Computed values

| compound | symmetry | theory | result |
|---|---|---|---|
| Sc4IrIn3 | P4/mmm | r2SCAN | elastic constant (C11) 136 GPa; elastic constant (C12) 45.6 GPa; elastic constant (C13) 65.6 GPa; elastic constant (C33) 121 GPa; elastic constant (C44) 63.8 GPa; elastic constant (C66) 51.6 GPa |
| V13Mo2 | No. 2 | r2SCAN | elastic constant (C24) -9.1 GPa; elastic constant (C25) -17.9 GPa; elastic constant (C26) 16.5 GPa; elastic constant (C34) 20.5 GPa; elastic constant (C35) -1.2 GPa; elastic constant (C36) -14.6 GPa |